DFT results

r2SCAN run on a-La2Si2O7, C_O, averaged over sites, EF = E_VBM, chemical potentials from graphite and the O2 molecule (remark: the same calculation in HSE06 failed its lab check; a learned potential made the glass) finished: formation energy in charge state +2 = 4.21 eV, formation energy in charge state +1 = 5.89 eV, formation energy in charge state 0 = 8.24 eV, formation energy in charge state -1 = 10.70 eV, formation energy in charge state -2 = 13.72 eV
HSE06 run on a-Zr2Al2O7, O_i, averaged over sites, EF = E_VBM, relative to O2 molecules (remark: this method failed its lab check; a learned potential made the glass) finished: formation energy in charge state +1 = -0.20 eV, formation energy in charge state 0 = 0.61 eV, formation energy in charge state -1 = 2.93 eV, formation energy in charge state -2 = 4.72 eV